First-principles data

When CsTmZnSe3 (Cmcm) is calculated with r2SCAN+rVV10, the bulk over shear modulus is 1.49, the longitudinal sound speed is 3.17 km/s, the transverse sound speed is 1.89 km/s, the mean sound speed is 2.09 km/s, the Debye temperature is 203 K and the minimum lattice thermal conductivity is 0.41 W/(m K).
When Ag3Hf3S8 (R-3m) is calculated with r2SCAN meta-GGA, the electrons per atom (filled shells, Ag 4d) is 9.7, the band centre from the Fermi level (filled shells, Ag 4d) is -3.54 eV, the electrons per atom (filled shells, Hf 5d) is 2.6, the electrons per atom (filled shells, S 3p) is 4.7 and the band centre from the Fermi level (filled shells, S 3p) is -3.17 eV.
We ran r2SCAN+rVV10 on Y4CO (P2/m) and found that its plasma frequency is 2.55 eV, its rms Fermi velocity is 2.85 ×10⁵ m/s, its resistivity times mean free path is 22.3 ×10⁻¹⁶ Ω m², its lowest plasma frequency is 2.27 eV, its highest plasma frequency is 2.89 eV and its resistivity times mean free path along best axis is 18.1 ×10⁻¹⁶ Ω m².
When Ag2InBS4 (I-4) is calculated with r2SCAN+D3(BJ), the formation energy is -0.5 eV/atom.
We ran HSE06 hybrid DFT on interstitial Li in amorphous La2O3 (remark: this method missed its lab check; a learned potential made the glass; only 3 of 6 sites gave a value) and found that its standard deviation over sites of the vertical level above valence band (charge 0 to +1) is 0.35 eV.
When the (110) face of FePtCu2 (P4mm) (7.6 Å slab) is calculated with DFT (PBEsol), the calculated band gap is 0.0 eV.
When Nb3Cr8Al (R3m) is calculated with r2SCAN meta-GGA, the states at the Fermi level is 0.55 per eV per atom.
We ran r2SCAN meta-GGA on Ba12Au6Bi (Im-3) and found that its field gradient Vzz (Ba) is 3.88 ×10²¹ V/m², its field gradient's asymmetry (Ba) is 0.48, its quadrupole coupling size (Ba) is 22.1 MHz, its highest NQR line (Ba) is 11.5 MHz and its field gradient Vzz (Bi) is 0.00 ×10²¹ V/m².
We ran r2SCAN with HSE06 band edges on a Li interstitial in Na2PtH6 (Fm-3m) and found that its zero phonon line (hole capture at charge 0) is 4.39 eV, its relaxation energy (hole capture at charge 0) is 0.48 eV, its mean phonon energy (hole capture at charge 0) is 152 meV, its lower bound on the Huang Rhys factor (hole capture at charge 0) is 3.2, its classical barrier to nonradiative capture (hole capture at charge 0) is 7.92 eV and its emission peak if radiative (hole capture at charge 0) is 3.91 eV.
We ran r2SCAN+rVV10 with HSE06 band edges on La on Pb's site in rock-salt PbTe (Fm-3m) (in the growth that favours it most) and found that its formation energy with Fermi level at valence band top (charge +1) is -0.74 eV and its formation energy with Fermi level at valence band top (charge 0) is 0.41 eV.
When Cu2GaMnSe4 (I-42m) is calculated with AM05, the density of states within about 0.2 eV of the Fermi level is 0.326 states/eV per atom, the spin polarisation near the Fermi level is 97.77 % and the largest spin moment on one atom is 3.832 μB.
When ZrBeHg (Cmcm) is calculated with r2SCAN meta-GGA, the quadrupole coupling size (Be) is 0.349 MHz and the highest NQR line (Be) is 0.176 MHz.
We ran rev-vdW-DF2 on Ag2ZnGeS4 (I-42m) (remark: doubtful: the pseudopotential, basis or grid may have caused an error) and found that its lowest optical phonon at the zone centre (negative if imaginary) is -54.77 cm⁻¹.
When La7Ir5 (C2/m) is calculated with r2SCAN meta-GGA, the reflectance (450 nm) is 48 %, the reflectance (550 nm) is 50 %, the reflectance (633 nm) is 48 % and the reflectance (650 nm) is 47 %.
We ran r2SCAN+rVV10 on Cs2PrNdS4 (P2/m) (remark: 4f levels left out) and found that its energy above hull is 3 meV/atom and its density is 4.53 g/cm³.
We ran r2SCAN meta-GGA on Rh3In3Ga (R-3m) and found that its unscreened plasma energy of free electrons is 3.92 eV, its lowest plasmon is 12.91 eV, its plasmonic quality −ε1/ε2 at 633 nm is 0.45, its sunlight absorbed by an opaque piece is 40 %, its daylight through a 10 nm film is 34 % and its width of hyperbolic range is 0.00 eV.